thortveitite-type O7Sc2Si2 by r²SCAN shifted to the HSE06 gap => direct optical absorption onset E_onset at 1 μm⁻¹ 6.69 eV, computed optical absorption onset relative to Eg 0.31 eV, direct optical absorption onset E_onset at 10 μm⁻¹ 7.07 eV, direct-transition absorption coefficient α(589 nm) 0.00 per μm, ideal solar cell efficiency for a 0.5 μm thick absorber with direct absorption only 0.0 %
Br3H2IPu2 in P3m1 by r²SCAN+rVV10 shifted to the HSE06 gap => direct optical absorption onset E_onset at 1 μm⁻¹ 3.01 eV, computed optical absorption onset relative to Eg 0.31 eV, direct optical absorption onset E_onset at 10 μm⁻¹ 3.20 eV, direct-transition absorption coefficient α(589 nm) 0.00 per μm, ideal solar cell efficiency for a 0.5 μm thick absorber with direct absorption only 3.9 %
O7Tc2 in Pbca by r²SCAN+rVV10 shifted to the HSE06 gap => direct optical absorption onset E_onset at 1 μm⁻¹ 4.00 eV, computed optical absorption onset relative to Eg 0.01 eV, direct optical absorption onset E_onset at 10 μm⁻¹ 4.25 eV, direct-transition absorption coefficient α(589 nm) 0.00 per μm, ideal solar cell efficiency for a 0.5 μm thick absorber with direct absorption only 0.0 %
BaH5Ir in Pna2_1 by r²SCAN shifted to the HSE06 gap => direct optical absorption onset E_onset at 1 μm⁻¹ 3.93 eV, computed optical absorption onset relative to Eg 0.28 eV, direct optical absorption onset E_onset at 10 μm⁻¹ 4.00 eV, direct-transition absorption coefficient α(589 nm) 0.00 per μm, ideal solar cell efficiency for a 0.5 μm thick absorber with direct absorption only 0.1 %
BiGeInO5 in C2/c by r²SCAN shifted to the HSE06 gap => direct optical absorption onset E_onset at 1 μm⁻¹ 4.19 eV, computed optical absorption onset relative to Eg 0.17 eV, direct optical absorption onset E_onset at 10 μm⁻¹ 4.50 eV, direct-transition absorption coefficient α(589 nm) 0.00 per μm, ideal solar cell efficiency for a 0.5 μm thick absorber with direct absorption only 0.0 %
B2H8NaTl in R-3m by r²SCAN shifted to the HSE06 gap => direct optical absorption onset E_onset at 1 μm⁻¹ 5.80 eV, computed optical absorption onset relative to Eg 0.81 eV, direct optical absorption onset E_onset at 10 μm⁻¹ 5.91 eV, direct-transition absorption coefficient α(589 nm) 0.00 per μm, ideal solar cell efficiency for a 0.5 μm thick absorber with direct absorption only 0.0 %
F6GaNi in R-3 by r²SCAN+U shifted to the HSE06 gap => direct optical absorption onset E_onset at 1 μm⁻¹ 3.54 eV, computed optical absorption onset relative to Eg 0.08 eV, direct optical absorption onset E_onset at 10 μm⁻¹ 3.66 eV, direct-transition absorption coefficient α(589 nm) 0.00 per μm, ideal solar cell efficiency for a 0.5 μm thick absorber with direct absorption only 1.1 %
C3O11Tl4U in C2/c by r²SCAN shifted to the HSE06 gap => direct optical absorption onset E_onset at 1 μm⁻¹ 3.83 eV, computed optical absorption onset relative to Eg 0.36 eV, direct optical absorption onset E_onset at 10 μm⁻¹ 4.77 eV, direct-transition absorption coefficient α(589 nm) 0.00 per μm, ideal solar cell efficiency for a 0.5 μm thick absorber with direct absorption only 0.5 %
AlCl4 in P-1 by r²SCAN+rVV10 shifted to the HSE06 gap => direct optical absorption onset E_onset at 1 μm⁻¹ 5.44 eV, computed optical absorption onset relative to Eg 0.94 eV, direct optical absorption onset E_onset at 10 μm⁻¹ 5.51 eV, direct-transition absorption coefficient α(589 nm) 0.00 per μm, ideal solar cell efficiency for a 0.5 μm thick absorber with direct absorption only 0.0 %
AlO8TlW2 in P-3m1 by r²SCAN shifted to the HSE06 gap => direct optical absorption onset E_onset at 1 μm⁻¹ 6.23 eV, computed optical absorption onset relative to Eg 0.13 eV, direct optical absorption onset E_onset at 10 μm⁻¹ 6.30 eV, direct-transition absorption coefficient α(589 nm) 0.00 per μm, ideal solar cell efficiency for a 0.5 μm thick absorber with direct absorption only 0.0 %
NH4CH2NS2 in Cc by r²SCAN+rVV10 shifted to the HSE06 gap => direct optical absorption onset E_onset at 1 μm⁻¹ 3.93 eV, computed optical absorption onset relative to Eg 0.20 eV, direct optical absorption onset E_onset at 10 μm⁻¹ 4.19 eV, direct-transition absorption coefficient α(589 nm) 0.00 per μm, ideal solar cell efficiency for a 0.5 μm thick absorber with direct absorption only 0.1 %
CaMg6O8Zn in P4/mmm by r²SCAN shifted to the HSE06 gap => direct optical absorption onset E_onset at 1 μm⁻¹ 5.21 eV, computed optical absorption onset relative to Eg 0.68 eV, direct optical absorption onset E_onset at 10 μm⁻¹ 5.93 eV, direct-transition absorption coefficient α(589 nm) 0.00 per μm, ideal solar cell efficiency for a 0.5 μm thick absorber with direct absorption only 0.0 %
CoIKO6 in P312 by r²SCAN shifted to the HSE06 gap => direct optical absorption onset E_onset at 1 μm⁻¹ 3.12 eV, computed optical absorption onset relative to Eg 0.01 eV, direct optical absorption onset E_onset at 10 μm⁻¹ 3.47 eV, direct-transition absorption coefficient α(589 nm) 0.00 per μm, ideal solar cell efficiency for a 0.5 μm thick absorber with direct absorption only 3.1 %
C6H6CoNO3P in P-1 by r²SCAN+rVV10 shifted to the HSE06 gap => direct optical absorption onset E_onset at 1 μm⁻¹ 4.05 eV, computed optical absorption onset relative to Eg 0.09 eV, direct optical absorption onset E_onset at 10 μm⁻¹ 4.19 eV, direct-transition absorption coefficient α(589 nm) 0.00 per μm, ideal solar cell efficiency for a 0.5 μm thick absorber with direct absorption only 0.0 %
CCs2O3 in P6_3/mmc by r²SCAN shifted to the HSE06 gap => direct optical absorption onset E_onset at 1 μm⁻¹ 6.38 eV, computed optical absorption onset relative to Eg 1.49 eV, direct optical absorption onset E_onset at 10 μm⁻¹ 7.18 eV, direct-transition absorption coefficient α(589 nm) 0.00 per μm, ideal solar cell efficiency for a 0.5 μm thick absorber with direct absorption only 0.0 %
CsFe2P5O16 in Pc by r²SCAN+U shifted to the HSE06 gap => direct optical absorption onset E_onset at 1 μm⁻¹ 4.15 eV, computed optical absorption onset relative to Eg 0.00 eV, direct optical absorption onset E_onset at 10 μm⁻¹ 4.28 eV, direct-transition absorption coefficient α(589 nm) 0.00 per μm, ideal solar cell efficiency for a 0.5 μm thick absorber with direct absorption only 0.0 %
SrCaV(PO4)2 in P-1 by r²SCAN+U shifted to the HSE06 gap => direct optical absorption onset E_onset at 1 μm⁻¹ 5.09 eV, computed optical absorption onset relative to Eg 1.13 eV, direct optical absorption onset E_onset at 10 μm⁻¹ 7.89 eV, direct-transition absorption coefficient α(589 nm) 0.00 per μm, ideal solar cell efficiency for a 0.5 μm thick absorber with direct absorption only 0.0 %
CuO3PbY in Cmcm by r²SCAN shifted to the HSE06 gap => direct optical absorption onset E_onset at 1 μm⁻¹ 3.28 eV, computed optical absorption onset relative to Eg 0.33 eV, direct optical absorption onset E_onset at 10 μm⁻¹ 3.52 eV, direct-transition absorption coefficient α(589 nm) 0.00 per μm, ideal solar cell efficiency for a 0.5 μm thick absorber with direct absorption only 2.1 %
CKN7 in P2_1/c by r²SCAN shifted to the HSE06 gap => direct optical absorption onset E_onset at 1 μm⁻¹ 4.64 eV, computed optical absorption onset relative to Eg 0.02 eV, direct optical absorption onset E_onset at 10 μm⁻¹ 5.39 eV, direct-transition absorption coefficient α(589 nm) 0.00 per μm, ideal solar cell efficiency for a 0.5 μm thick absorber with direct absorption only 0.0 %
ClO2RaSb in Cmcm by r²SCAN shifted to the HSE06 gap => direct optical absorption onset E_onset at 1 μm⁻¹ 4.52 eV, computed optical absorption onset relative to Eg 0.75 eV, direct optical absorption onset E_onset at 10 μm⁻¹ 5.08 eV, direct-transition absorption coefficient α(589 nm) 0.00 per μm, ideal solar cell efficiency for a 0.5 μm thick absorber with direct absorption only 0.0 %
F5Gd3OS in Pm by r²SCAN shifted to the HSE06 gap => direct optical absorption onset E_onset at 1 μm⁻¹ 4.72 eV, computed optical absorption onset relative to Eg 0.03 eV, direct optical absorption onset E_onset at 10 μm⁻¹ 5.17 eV, direct-transition absorption coefficient α(589 nm) 0.00 per μm, ideal solar cell efficiency for a 0.5 μm thick absorber with direct absorption only 0.0 %
GaNbO4 in I-4 by r²SCAN+rVV10 shifted to the HSE06 gap => direct optical absorption onset E_onset at 1 μm⁻¹ 6.86 eV, computed optical absorption onset relative to Eg 0.24 eV, direct optical absorption onset E_onset at 10 μm⁻¹ 6.90 eV, direct-transition absorption coefficient α(589 nm) 0.00 per μm, ideal solar cell efficiency for a 0.5 μm thick absorber with direct absorption only 0.0 %
C7H7Cl2N in P2_1/c by r²SCAN+rVV10 shifted to the HSE06 gap => direct optical absorption onset E_onset at 1 μm⁻¹ 5.19 eV, computed optical absorption onset relative to Eg 0.14 eV, direct optical absorption onset E_onset at 10 μm⁻¹ 5.29 eV, direct-transition absorption coefficient α(589 nm) 0.00 per μm, ideal solar cell efficiency for a 0.5 μm thick absorber with direct absorption only 0.0 %
PS2F in Pnna by r²SCAN+rVV10 shifted to the HSE06 gap => direct optical absorption onset E_onset at 1 μm⁻¹ 3.31 eV, computed optical absorption onset relative to Eg 0.46 eV, direct optical absorption onset E_onset at 10 μm⁻¹ 3.61 eV, direct-transition absorption coefficient α(589 nm) 0.00 per μm, ideal solar cell efficiency for a 0.5 μm thick absorber with direct absorption only 2.0 %
C9H4MnN2O4 in P2_1/c by r²SCAN+rVV10 shifted to the HSE06 gap => direct optical absorption onset E_onset at 1 μm⁻¹ 3.93 eV, computed optical absorption onset relative to Eg 0.00 eV, direct optical absorption onset E_onset at 10 μm⁻¹ 5.13 eV, direct-transition absorption coefficient α(589 nm) 0.00 per μm, ideal solar cell efficiency for a 0.5 μm thick absorber with direct absorption only 0.1 %
FeNaO8P2 in P-1 by r²SCAN+U shifted to the HSE06 gap => direct optical absorption onset E_onset at 1 μm⁻¹ 4.09 eV, computed optical absorption onset relative to Eg 0.10 eV, direct optical absorption onset E_onset at 10 μm⁻¹ 4.21 eV, direct-transition absorption coefficient α(589 nm) 0.00 per μm, ideal solar cell efficiency for a 0.5 μm thick absorber with direct absorption only 0.0 %
Na3NpS8Y3 in R-3m by r²SCAN shifted to the HSE06 gap => direct optical absorption onset E_onset at 1 μm⁻¹ 3.16 eV, computed optical absorption onset relative to Eg 0.08 eV, direct optical absorption onset E_onset at 10 μm⁻¹ 3.99 eV, direct-transition absorption coefficient α(589 nm) 0.00 per μm, ideal solar cell efficiency for a 0.5 μm thick absorber with direct absorption only 1.5 %
C12H12N2O5 in P-1 by r²SCAN+rVV10 shifted to the HSE06 gap => direct optical absorption onset E_onset at 1 μm⁻¹ 3.63 eV, computed optical absorption onset relative to Eg 0.14 eV, direct optical absorption onset E_onset at 10 μm⁻¹ 3.64 eV, direct-transition absorption coefficient α(589 nm) 0.00 per μm, ideal solar cell efficiency for a 0.5 μm thick absorber with direct absorption only 0.8 %
Er2K3LaSe6 in C2/m by r²SCAN+rVV10 shifted to the HSE06 gap (remark: 4f levels left out) => direct optical absorption onset E_onset at 1 μm⁻¹ 3.44 eV, computed optical absorption onset relative to Eg 0.60 eV, direct optical absorption onset E_onset at 10 μm⁻¹ 3.62 eV, direct-transition absorption coefficient α(589 nm) 0.00 per μm, ideal solar cell efficiency for a 0.5 μm thick absorber with direct absorption only 1.3 %
La6MoO12 in R-3 by r²SCAN shifted to the HSE06 gap => direct optical absorption onset E_onset at 1 μm⁻¹ 3.77 eV, computed optical absorption onset relative to Eg 0.05 eV, direct optical absorption onset E_onset at 10 μm⁻¹ 4.02 eV, direct-transition absorption coefficient α(589 nm) 0.00 per μm, ideal solar cell efficiency for a 0.5 μm thick absorber with direct absorption only 0.3 %
F4HgLiTl in P2_1/m by r²SCAN+rVV10 shifted to the HSE06 gap => direct optical absorption onset E_onset at 1 μm⁻¹ 3.95 eV, computed optical absorption onset relative to Eg 0.50 eV, direct optical absorption onset E_onset at 10 μm⁻¹ 4.47 eV, direct-transition absorption coefficient α(589 nm) 0.00 per μm, ideal solar cell efficiency for a 0.5 μm thick absorber with direct absorption only 0.3 %
KO2Sc in P6_3/mmc by r²SCAN shifted to the HSE06 gap => direct optical absorption onset E_onset at 1 μm⁻¹ 6.03 eV, computed optical absorption onset relative to Eg 0.55 eV, direct optical absorption onset E_onset at 10 μm⁻¹ 6.18 eV, direct-transition absorption coefficient α(589 nm) 0.00 per μm, ideal solar cell efficiency for a 0.5 μm thick absorber with direct absorption only 0.0 %